Compound & Space group & Case & expt. & Method & Remark & Result \\
\hline
IrBr3 & C2/m & at 300 K & - & r2SCAN+rVV10 & - & median free path (heat carriers) 52 nm; median speed (heat carriers) 1.8 km/s; median lifetime (heat carriers) 27 ps \\
BaSr₂TeO₆ & R3̄, rhombohedral & - & BaSr2TeO6 (phase not stated): optical gap = 5.17 eV (powder, doped with Dy3+, x = 0.08, diffuse reflectance Tauc plot) & r2SCAN & - & theoretical least direct gap 4.31 eV; theoretical band gap with spin-orbit coupling 3.96 eV \\
Fr₃Sb₂Br₉ & P3̄m1, trigonal & - & - & r2SCAN+rVV10 & - & nearest neighbours (Sb–Br) 2.67 Å; nearest neighbours (Fr–Br) 3.93 Å \\
Cd3SSe2 & P3m1 & - & - & HSE12 & - & theoretical smallest direct gap 1.916 eV \\
C₁₅H₁₁Br₂CuN₂O & P1̄, triclinic & - & - & HSE06 & - & theoretical band gap 1.43 eV \\
Sc5Hf3 & Pmm2 & - & - & r2SCAN & - & magnetisation 0.003 T; spin polarisation at Fermi level 0.0 % \\
La10Si8O3 & P6/mmm & - & - & r2SCAN & - & shear modulus 51 GPa; Young's modulus 127 GPa \\
LaScAl₂ & P4/mmm, tetragonal & Al-site Zn, 25% Zn & - & r2SCAN & - & density of states within about 0.4 eV of the Fermi level 0.584 states/eV per atom \\
K₈Bi₂Te & Immm, orthorhombic & - & - & r2SCAN+rVV10 & - & energy above hull 7 meV/atom; cohesive energy 2.05 eV/atom; density 3.19 g/cm³; formation energy with spin-orbit coupling -0.680 eV/atom \\
ordered IrIn₀.₅Ga₀.₅ & P4/mmm, tetragonal & (110) facet, 12.6 Å film & - & r2SCAN & - & work function 4.87 eV \\
melt-quenched amorphous As–Te–Se (38 at.% As, 25 at.% Te and 37 at.% Se) & - & - & - & r2SCAN with HSE06's shift & a learned potential made the glass & refractive index at 1550 nm 3.415 \\
SmCoGe₂ & Cmcm, orthorhombic & - & - & r2SCAN & - & percent change of axes for 1 percent of volume (a) 0.42; percent change of axes for 1 percent of volume (b) 0.26; percent change of axes for 1 percent of volume (c) 0.32 \\
Zr₂P₃NO₁₃ & Cc, monoclinic & - & - & HSE06 & - & theoretical band gap 3.01 eV \\
FeCoNiZn & F4̄3m, cubic & - & - & r2SCAN & - & mean Bader charge (Fe) 0.36 e; mean Bader charge (Co) -0.15 e; mean Bader charge (Ni) -0.37 e; mean Bader charge (Zn) 0.16 e \\
CdZnTeSe & Cc & - & - & r2SCAN and r2SCAN+rVV10 & signs depend on the cell's orientation & Pockels coefficient (r21) 0.13 pm/V; Pockels coefficient (r53) 0.12 pm/V; Pockels coefficient (r33) 0.00 pm/V; Pockels coefficient (r62) 0.00 pm/V \\
La₂Fe₂Al & P4/mbm, tetragonal & - & - & r2SCAN & - & nearest neighbours (Fe–Fe) 2.35 Å; nearest neighbours (Fe–Al) 2.84 Å; nearest neighbours (La–Fe) 2.98 Å \\
Mg₂CuAs₂O₈ & P1̄, triclinic & - & - & PBEsol+DMFT & - & largest lasting moment of a d shell in the paramagnet 0.861 μB; largest instantaneous moment of a d shell 0.940 μB \\
Zr₄GaPN₂ & P6̄m2, hexagonal & - & - & r2SCAN & - & formation energy -1.45 eV per atom \\
NiGe & P4/nmm, tetragonal & - & - & r2SCAN & - & theoretical band gap 0.00 eV \\
Li₂Cd₂PBi & R3m, rhombohedral & - & - & HSE06 & - & density of states within about 0.2 eV of the Fermi level 0.017 states/eV per atom \\
LiNi₆Si₆ & P6/mmm, hexagonal & - & - & r2SCAN & - & colour CIELAB (L*) 73; colour CIELAB (a*) 4; colour CIELAB (b*) 6; colour CIELAB (C*) 7 \\
SrMg₂Ag₄Zn & R3̄m, rhombohedral & - & - & r2SCAN & - & wavelength (dip in reflectance) 530 nm; reflectance (dip in reflectance) 62 % \\
ZrCrSi & I4/mmm & - & - & r2SCAN & - & mean interband ε2 from 800 to 2500 nm 31 \\
LiGaSi2O6 & C2/c & - & - & r2SCAN & - & mean Bader charge (Li) 0.92 e; mean Bader charge (Ga) 2.07 e; mean Bader charge (Si) 3.34 e; mean Bader charge (O) -1.61 e \\